DFT results

Al<sub>3</sub>NiPt (P3m1) by DFT-LDA -> unit-cell volume (Z = 1) 72.06 Å³
Ti<sub>2</sub>SrBaO<sub>6</sub> (Cm) by r2SCAN+rVV10 -> unit-cell volume (40 atoms) 493.2 Å³
Ti<sub>2</sub>Pt (Immm) by DFT (PBE) -> unit-cell volume (Z = 2) 100.7 Å³
GaTi<sub>3</sub>Zr<sub>3</sub>Sb<sub>2</sub> (P-62m) by r2SCAN meta-GGA -> unit-cell volume (Z = 1) 179.3 Å³
Si (P4<sub>3</sub>2<sub>1</sub>2) by r2SCAN meta-GGA -> unit-cell volume 220.0 Å³, number of atoms in the cell 12, volume per atom 18.33 Å³
FrIn3 (I-4m2) by r2SCAN meta-GGA -> unit-cell volume (24 atoms) 875.3 Å³
CSi3O8 (C2/m) by DFT-LDA -> unit-cell volume 177.5 Å³, number of atoms in the cell 24, volume per atom 7.397 Å³
CoLu (R-3m) by MS-PBEl -> unit-cell volume (hexagonal axes) 112.8 Å³, number of atoms in the cell 6, volume per atom 18.80 Å³
SnAu<sub>6</sub>Pd<sub>12</sub> (R-3) by r2SCAN meta-GGA -> unit-cell volume (hexagonal axes, 57 atoms) 907.4 Å³, volume per atom 15.92 Å³
Ge3Si7 (R3m) by DFT (PBEsol) -> unit-cell volume (hexagonal axes) 622.7 Å³, number of formula units Z 3
Cd3PBi (Cmme) by DFT (PBEsol) -> unit-cell volume 516.2 Å³, number of formula units Z 4, volume per atom 25.81 Å³
MgPb<sub>2</sub>S<sub>2</sub>Se (I4/mmm) by r2SCAN meta-GGA -> unit-cell volume (12 atoms) 298.6 Å³
defect chalcopyrite Ga<sub>2</sub>MgSe<sub>4</sub> by r2SCAN meta-GGA -> unit-cell volume 358.4 Å³, number of atoms in the cell 14
OsGe2 (C2/m) by r2SCAN+rVV10 -> unit-cell volume (Z = 4) 186.7 Å³, volume per atom 15.56 Å³
W$_2$MoHfS$_8$ (No. 156) by PBE+D3(BJ) -> unit-cell volume 219.0 Å³, number of formula units Z 1
CuNi<sub>2</sub>C<sub>2</sub> (P4/mbm) by r2SCAN meta-GGA -> unit-cell volume (Z = 2) 89.60 Å³
ZnHgCa<sub>2</sub>Se<sub>4</sub> (R3m) by DFT-LDA -> unit-cell volume (hexagonal axes, 24 atoms) 693.4 Å³
Al4S4TeSe (Cm) by PET-MAD-S 1.6+D3(BJ) (machine-learned potential) -> unit-cell volume (20 atoms) 446.6 Å³, volume per atom 22.33 Å³
Al<sub>2</sub>RaBr<sub>6</sub> (R3) by rVV10 -> unit-cell volume (hexagonal axes, Z = 3) 974.2 Å³, volume per atom 36.08 Å³
Li4Be4AsP3 (Imm2) by DFT (PBEsol) -> unit-cell volume 335.2 Å³, number of formula units Z 2
SnF<sub>3</sub> (C2/c) by r2SCAN+rVV10 -> unit-cell volume 469.4 Å³, number of atoms in the cell 32
Ta3Cr2Si3B (P63/mcm) by r2SCAN meta-GGA -> unit-cell volume (Z = 2) 240.1 Å³, volume per atom 13.34 Å³
Sn<sub>2</sub>PuTlCl<sub>8</sub> (P-1) by r2SCAN+U -> unit-cell volume (12 atoms) 389.6 Å³
CaPtGa2 (Cmcm) by r2SCAN+SOC -> unit-cell volume (16 atoms) 305.5 Å³
AgZrSc<sub>4</sub> (P4/mmm) by r2SCAN meta-GGA -> unit-cell volume (6 atoms) 138.5 Å³
FeSi-type OsSi by PET-OMat-S (machine-learned potential) -> unit-cell volume (8 atoms) 110.2 Å³
gupeiite (Fe<sub>3</sub>Si) by DFT (PBE) -> unit-cell volume 175.8 Å³, number of formula units Z 4
In<sub>4</sub>BaAs<sub>2</sub> (C2/m) by r2SCAN meta-GGA -> unit-cell volume 400.6 Å³, number of atoms in the cell 14, volume per atom 28.61 Å³
BiO(NO3) (Ibca) by optB86b-vdW -> unit-cell volume 604.3 Å³, number of formula units Z 8, volume per atom 12.59 Å³
Ca8PtIn2 (C2/m) by SevenNet-0 (machine-learned potential) -> unit-cell volume 702.4 Å³, number of atoms in the cell 22
Ba<sub>2</sub>C<sub>3</sub> (I-43d) by r2SCAN meta-GGA -> unit-cell volume (40 atoms) 872.4 Å³, volume per atom 21.81 Å³
GaInN<sub>2</sub> (P3m1) by DFT (PBE) -> unit-cell volume 55.63 Å³, number of formula units Z 1